Simulation summary

When MnPS₃ (manganese phosphorus trisulfide) in C2/m is calculated with PBEsol, the unit cell volume (Z = 4) is 402.8 Å³. We ran r²SCAN+D3(BJ) on WAlScO₆ in P3̄1c and found that its unit cell volume is 191.6 Å³ and its number of atoms in the cell is 18. When Ru3RhAl4 in Fmmm is calculated with PET-OMat-S (machine-learned potential), the unit cell volume (Z = 4) is 433.0 Å³ and the volume per atom is 13.53 Å³. When RuBa₃O₅ in Immm is calculated with MACE-MPA-0 (machine-learned potential), the unit cell volume is 310.5 Å³ and the number of atoms in the cell is 18.